Crystal, Space group, Method, Remark, Result, observed
RuO3 (ruthenium trioxide), Cmcm, r2SCAN+rVV10, -, ρ 5.40 g/cc; decomposition energy (negative if stable) 217 meV per atom; cohesive energy E_c 4.54 eV/atom; total density of states (TDOS) at E_F 0.38 per eV per atom, -
amorphous 86.4SiO2-13.6Y2O3 (mol%), -, r2SCAN+rVV10, a learned potential made the glass, mass density 2.910 g/cc; elastic modulus 69.236 GPa; average cation coordination number 4.525; mean nearest-neighbour bond distance 1.845 Å; E_form -3.154 eV/atom, -
CePd2Zn3, P6/mmm, DFT-r2SCAN, -, ρ 8.58 g/cc; decomposition energy (negative if stable) -11 meV per atom; cohesive energy E_c 3.38 eV/atom; total density of states (TDOS) at E_F 0.73 per eV per atom, -
Ag2CdSiSe2S2, C2, DFT-r2SCAN, -, ρ 5.04 g/cc; decomposition energy (negative if stable) 33 meV per atom; cohesive energy E_c 3.30 eV/atom, -
SiSe2 (silicon diselenide), I-42d, DFT-r2SCAN, -, ρ 3.897 g/cc; avg. NN distance r_NN 2.289 Å; a-axis lattice constant 5.886 Å; lattice parameter c 9.152 Å; mean bond length between the Se site and its 2 nearest neighbours 2.289 Å, SiSe2 (Ibam): density 3.65 g/cm³
NaGd4H3Br8, Pm, DFT-r2SCAN, -, ρ 5.33 g/cc; decomposition energy (negative if stable) 36 meV per atom; cohesive energy E_c 3.86 eV/atom, -
a-Ge28Sb19Se27Te26, -, r2SCAN+rVV10, a learned potential made the glass, mass density 5.329 g/cc; elastic modulus 23.619 GPa; CN_avg 2.860; mean nearest-neighbour bond distance 2.669 Å; E_form -0.050 eV/atom, -
Li4Ag2BiSb, P-4m2, r2SCAN+rVV10, -, ρ 6.43 g/cc; cohesive energy E_c 2.70 eV/atom; total density of states (TDOS) at E_F 0.00 per eV per atom, -